When Rh (Fm-3m) is calculated with OFR2, the volume of the unit cell is 54.28 Å³ and the number of atoms in the cell is 4.
We ran PBE+U on EuRh3Ge7 (R-3c) and found that its unit cell volume (hexagonal axes, Z = 6) is 1161 Å³.
We ran GGA-PBEsol on tetragonal ZrScO (P4/nmm, No. 129) and found that its unit cell volume is 88.59 Å³ and its number of formula units Z is 2.
We ran r²SCAN+rVV10 on monoclinic Bi2In2Sr2Sb (C2/m, No. 12) and found that its unit cell volume (14 atoms) is 463.8 Å³.